Simulation summary

DFT-r2SCAN gives Ti3PbN [Pm-3m, #221] a formation enthalpy of -0.83 eV per atom.

r2SCAN+rVV10 predicts that a-Hf$_{0.85}$Al$_{0.15}$O$_{1.93}$ (remark: a learned potential made the glass) has a mass per unit volume of 8.782 g/cm3, an elastic modulus (E) of 158.230 GPa, a mean number of nearest neighbours around a cation of 6.186, a mean bond length ⟨d⟩ of 2.077 Å and an E$_{form}$ of -3.665 eV per atom.

r2SCAN+rVV10 gives the orthorhombic Y$_{3}$Ge$_{4}$(001)/cubic Li$_{2}$S(111) interface a d$_{min}$ (film–substrate) of 2.58 Å and an interface dipole of 0.97 eV.

r2SCAN+SOC predicts that the (110) facet of CaYAuGe [F$\bar{4}$3m] (10.1 Å thin film) (remark: doubtful) has a D(E) averaged from about 0.2 eV below to about 0.2 eV above E$_{F}$ of 0.178 states/eV per atom.